Q: What does HSE give for a hydrogen interstitial in molybdenum trioxide-II?
A: The (+1/0) donor level above the valence band is 2.41 eV, the (+1/0) donor level below the conduction band is 1.14 eV, the (0/-1) acceptor level above the valence band is 3.03 eV and the (0/-1) acceptor level below the conduction band is 0.52 eV.

Task: estimate the r2SCAN with HSE06 band edges result for a hydrogen interstitial in inverse spinel zinc orthostannate [P4122].
Answer: (+1/0) donor level above the valence band 3.23 eV and (+1/0) donor level below the conduction band 0.03 eV

Q: What does r2SCAN+rVV10 with HSE06 band edges give for a hydrogen interstitial in AgCd2GaSe4 [I-42m] (remark: further charges may be stable)?
A: The (+1/-1) transition level above the valence band is 1.35 eV and the (+1/-1) transition level below the conduction band is 0.09 eV.

Q: What does HSE give for Ir vacancy in Ti2Ir2BiAs [Pm] (site 1a at 0.74 0 0.01)?
A: The (+1/0) donor level above the valence band is 0.66 eV, the (+1/0) donor level below the conduction band is 0.59 eV, the (0/-1) acceptor level above the valence band is 0.94 eV, the (0/-1) acceptor level below the conduction band is 0.30 eV, the (-1/-2) double acceptor level above the valence band is 1.09 eV and the (-1/-2) double acceptor level below the conduction band is 0.15 eV.

Q: What does HSE give for iodine incorporated on the selenium sublattice in InSe3 [P1] (1a (0.56, 0.9, 0.86))?
A: The (+1/-1) transition level above the valence band is 1.02 eV and the (+1/-1) transition level below the conduction band is 0.38 eV.

Task: estimate the HSE result for interstitial magnesium in ordered Mg0.25Cd0.75O [Pmmm] (remark: further charges may be stable).
Answer: (+2/+1) double donor level above the valence band 1.27 eV, (+2/+1) double donor level below the conduction band 0.01 eV, (+1/0) donor level above the valence band 1.29 eV and (+1/0) donor level below the conduction band 0.00 eV

Task: estimate the r2SCAN with HSE06 band edges result for antisite germanium on the titanium sublattice in GeO4Ti [P21/c] (remark: Its formation energy is below zero at every Fermi level, so either the crystal takes up this defect in bulk, or a competing phase that would limit it isn't listed).
Answer: (+1/0) donor level above the valence band 0.12 eV and (+1/0) donor level below the conduction band 3.11 eV

Q: What does r2SCAN with HSE06 band edges give for Se on As's site in MgCuAs [P4/nmm] (remark: further charges may be stable)?
A: The (+1/0) donor level above the valence band is 0.22 eV and the (+1/0) donor level below the conduction band is 0.01 eV.